Simulation summary

With GGA-PBEsol, we obtain for Nb2MoAu2 (I4/mmm) a cell volume (Z = 2) of 167.4 Å³.
Calculations on CuPt-ordered InGaP2 (R3m) with MACE-MPA-0 (machine-learned potential) yield a unit cell volume (hexagonal axes) of 281.0 Å³, a number of formula units Z of 3 and a volume per atom of 23.42 Å³.
Calculations on ZrMo31S64 (P-6m2) with r2SCAN+rVV10 yield a unit cell volume of 1739 Å³, a number of atoms in the cell of 96 and a volume per atom of 18.11 Å³.
Calculations on LaOsGe (P4/nmm) with GGA-PBE yield a cell volume of 134.8 Å³ and a number of atoms in the cell of 6.
With r²SCAN, we obtain for Ba2ScPd7P3 (I-4m2) a unit cell volume (Z = 2) of 492.4 Å³.
Calculations on MgBe3O4 (I-42m) with r²SCAN yield a unit cell volume of 126.9 Å³, a number of atoms in the cell of 16 and a volume per atom of 7.930 Å³.
With r²SCAN, we obtain for BaIr2Sn4 (Pnma) a unit cell volume of 635.3 Å³ and a number of atoms in the cell of 28.
With r²SCAN, we obtain for Al4Nb7Mo (I4/mmm) a unit cell volume of 407.7 Å³ and a number of formula units Z of 2.